Computed values

PBEsol+DMFT run on LuNbSi [P4/nmm, No. 129] finished: electronic specific heat coefficient = 8.622 mJ/(mol K²)
PBEsol+DMFT run on PdPtSi [P63mc] finished: electronic specific heat coefficient = 2.154 mJ/(mol K²)
PBEsol+DMFT run on Ni2Ge2TeSe [P2_1, No. 4] finished: electronic specific heat coefficient = 3.996 mJ/(mol K²)
PBEsol+DMFT run on Nb2Ge [P4/nmm, No. 129] finished: electronic specific heat coefficient = 4.458 mJ/(mol K²)
PBEsol+DMFT run on Ni7RhPd2 [C2, No. 5] finished: electronic specific heat coefficient = 126.3 mJ/(mol K²)
PBEsol+DMFT run on CoAl3 [P6_3/mmc, No. 194] finished: electronic specific heat coefficient = 1.896 mJ/(mol K²)
PBEsol+DMFT run on Mg2Co3Ga, film, in (10-10) orientation,, about 8 Å thick (on the ordered crystal's own axes) finished: electronic specific heat coefficient = 85.14 mJ/(mol K²)
PBEsol+DMFT run on BaRu2SiP [I4mm, No. 107], -3% uniaxial strain along [001] finished: electronic specific heat coefficient = 4.650 mJ/(mol K²)
PBEsol+DMFT run on TiRuAl2 [Fm-3m, No. 225], on the lattice of TiAgAl2 finished: electronic specific heat coefficient = 13.220 mJ/(mol K²)
PBEsol+DMFT run on iron (Fe) [Fm-3m, No. 225], (111) surface, 9.8 Å film finished: electronic specific heat coefficient = 10.84 mJ/(mol K²)
PBEsol+DMFT run on Ti3CrC4 [R-3m, No. 166] finished: electronic specific heat coefficient = 6.528 mJ/(mol K²)
PBEsol+DMFT run on LaFeSi2 [Cmcm, No. 63] finished: electronic specific heat coefficient = 6.908 mJ/(mol K²)
PBEsol+DMFT run on FeIr4 [C2/m, No. 12], -3% biaxial strain in the (001) plane, other dimensions held finished: electronic specific heat coefficient = 17.445 mJ/(mol K²)
PBEsol+DMFT run on Ru2Si [Fm-3m] finished: electronic specific heat coefficient = 9.513 mJ/(mol K²)
PBEsol+DMFT run on Zr4NiGaN2 [P-6m2] finished: electronic specific heat coefficient = 18.136 mJ/(mol K²)
PBEsol+DMFT run on ZrCo3Al2 [P4/mmm] finished: electronic specific heat coefficient = 11.232 mJ/(mol K²)